compound & space group & case & theory & remark & zero phonon line (hole capture at charge 0) [eV] & relaxation energy (hole capture at charge 0) [eV] & mean phonon energy (hole capture at charge 0) [meV] & lower bound on the Huang Rhys factor (hole capture at charge 0) & classical barrier to nonradiative capture (hole capture at charge 0) [eV] & emission peak if radiative (hole capture at charge 0) [eV] \\
\hline
cubic Bi$_{12}$GeO$_{20}$ & I23 & vanadium substituting for Ge & r2SCAN with HSE06 band edges & further charges may be stable & 3.03 & 0.80 & 75 & 10.7 & 1.55 & 2.23 \\